Calculated properties

## Ag4SiO4 (P42/n)
r2SCAN+SOC results
remark: The undoped crystal's own electrons and holes change the coefficient by 10 μV/K or more up to 10¹⁸ per cm³ at 900 K, and the second set's often at heavier doping and lower temperature too. Those values hang on the gap, and on giving electrons and holes the same relaxation time. r2SCAN usually makes a gap too narrow. HSE06 gives these bands a gap of 1.84 eV
undoped Seebeck coefficient (a, 600 K): -242 μV/K
undoped Seebeck coefficient (a, 900 K): -222 μV/K
undoped Seebeck coefficient (c, 600 K): -232 μV/K
undoped Seebeck coefficient (c, 900 K): -246 μV/K

## CuAu-ordered Ga₂AsP, interstitial H
DD-RSH-CAM results
transition level above valence band (+1/-1): 1.12 eV
transition level below conduction band (+1/-1): 0.78 eV

## monoclinic Mg₅ZrTa₃ (C2/c)
r²SCAN results
volume: 20.5 Å³/atom

## orthorhombic LaHI₂ (Cmcm)
HSE06+D3 results
calculated band gap: 4.09 eV